Task: estimate the r2SCAN result for La2ZnGaSiAsO2 (R3m).
Answer: total magnetic moment 0.00 μB/formula unit